Computed values

formula & symmetry & functional & result \\
\hline
zavaritskite (BiOF) & P4/nmm & DFT (r2SCAN) & unit cell volume 91.44 Å³; number of atoms in the cell 6 \\
B1 yttrium mononitride & - & DFT (r2SCAN) & unit cell volume (8 atoms) 117.1 Å³; volume per atom 14.63 Å³ \\
lithium indium oxide (Li5InO4) & P2/m & r²SCAN+rVV10 & unit-cell volume 90.31 Å³; number of formula units Z 1 \\
NaSc2S3 & P63/mmc & DFT (r2SCAN) & unit cell volume (Z = 2) 232.3 Å³; volume per atom 19.36 Å³ \\
rutile GeO2 & P42/mnm & MACE-MPA-0 (machine-learned potential) & volume of the conventional unit cell (Z = 2) 58.37 Å³ \\
calcium magnesium sulfide (CaMgS2) & Pmmn & hybrid DFT (HSE06) & cell volume V (8 atoms) 172.1 Å³ \\
CsAsF6 & R-3 & PET-OMAD-S (machine-learned potential) & volume of the conventional unit cell (hexagonal axes) 426.8 Å³; number of atoms in the cell 24 \\
NiAu & P4/nmm & DFT (LDA) & cell volume (Z = 2) 53.24 Å³ \\
SrMg2Zn2 intermetallic & I4/mmm & DFT (r2SCAN) & unit cell volume (10 atoms) 240.1 Å³ \\
barium magnesium zinc germanide (Ba4Mg3ZnGe4) & I-42m & DFT (r2SCAN) & cell volume V 674.5 Å³; number of formula units Z 2 \\
NaBa2La2Zn12 intermetallic & I4/mmm & r²SCAN+rVV10 & volume of the conventional unit cell (34 atoms) 799.0 Å³ \\
CdPb3Se2Te2 & R3m & hybrid DFT (HSE06) & unit-cell volume (hexagonal axes) 721.9 Å³; number of atoms in the cell 24; volume per atom 30.08 Å³ \\